Computed values

Within PET-OMat-S (machine-learned potential), BaTiMnAs2O (Pmmm, no. 47) is found to have a volume of 20.4 Å^3/atom.

Within HSE06, CaMgGe (P4/nmm, no. 129) is found to have a volume of 23.8 Å^3/atom.

Na2CuAs (Cmcm, no. 63) (uniaxial strain ε = +1% along [001]) was studied in r2SCANh, where its volume equals 20.8 Å^3/atom.

Within PBEsol, ordered Sn0.5Ge0.5P (I-42d, no. 122) is found to have a volume of 21.6 Å^3/atom.

YSc2Au3 (P4/mmm) was studied in rev-vdW-DF2, where its volume equals 20.4 Å^3/atom.

ordered AlAs0.2Sb0.8 (R3m, no. 160) was studied in PET-MAD-S 1.6 (machine-learned potential), where its volume equals 28.2 Å^3/atom.

TiVW (Imma, no. 74) was studied in r2SCAN, where its volume equals 15.9 Å^3/atom.

MgTi2Pd3 (P4/mmm, no. 123) was studied in LDA, where its volume equals 14.7 Å^3/atom.